First-principles data

cubic MoSrF₆ (space group Fm3̄m); DFT (PBEsol); unit-cell volume (32 atoms): 657.5 Å³
GaP (space group P42/mnm); PET-OMat-S+D3(BJ) (machine-learned potential); cell volume: 170.4 Å³; number of atoms in the cell: 8